Simulation summary

formula; symmetry; method; result
LaZn2GaGe; P4/nmm; DFT-r2SCAN; "bare intraband plasma frequency ħω_p 3.30 eV; minimum unscreened ħω_p over polarizations 1.93 eV; lowest plasmon frequency 13.44 eV; solar absorptance at zero transmittance 41 %; fraction of daylight transmitted by a 10-nm-thick film 18 %; spectral width of the hyperbolic regime 0.00 eV"
VRhIr; Cmcm; DFT-r2SCAN; "bare intraband plasma frequency ħω_p 4.89 eV; minimum unscreened ħω_p over polarizations 3.74 eV; lowest plasmon frequency 11.42 eV; solar absorptance at zero transmittance 33 %; fraction of daylight transmitted by a 10-nm-thick film 8 %; spectral width of the hyperbolic regime 0.00 eV"
GdPdP; P6_3/mmc; DFT-r2SCAN; "bare intraband plasma frequency ħω_p 2.78 eV; minimum unscreened ħω_p over polarizations 2.04 eV; lowest plasmon frequency 16.30 eV; solar absorptance at zero transmittance 56 %; fraction of daylight transmitted by a 10-nm-thick film 30 %; spectral width of the hyperbolic regime 0.15 eV"
BiSc4N3; P63/mmc; DFT-r2SCAN; "bare intraband plasma frequency ħω_p 4.41 eV; minimum unscreened ħω_p over polarizations 2.45 eV; lowest plasmon frequency 13.71 eV; negative of the ratio of the real to the imaginary part of the permittivity at 633 nm 0.78; solar absorptance at zero transmittance 44 %; fraction of daylight transmitted by a 10-nm-thick film 58 %"